Simulation summary

| Compound | Space group | System | Theory | Surface ionization potential [eV] |
|---|---|---|---|---|
| PbCdUO6 | P312 | (11-22) surface | r2SCAN | 7.31 |